When Mo3WSe4Te4 (space group No. 8) is calculated with r²SCAN+D3(BJ), the unit cell volume is 547.3 Å³ and the number of atoms in the cell is 24. When PrPt5 (space group P6/mmm) is calculated with DFT (PBEsol), the volume of the unit cell is 107.7 Å³ and the number of formula units Z is 1.